Calculated properties

KAuF6 (R-3m) by r²SCAN+rVV10 → volume of the unit cell (hexagonal axes) 347.5 Å³, number of formula units Z 3, volume per atom 14.48 Å³
NaBiSe2 (R-3m) by GGA-PBEsol → cell volume V (hexagonal axes) 316.6 Å³, number of formula units Z 3, volume per atom 26.38 Å³
LaIn2BiTe2S2 (P2/m, #10) by r²SCAN+SOC → volume of the conventional unit cell 256.1 Å³, number of atoms in the cell 8
CsTaOBr2Cl2 (C2, #5) by r²SCAN → cell volume 399.1 Å³, number of atoms in the cell 14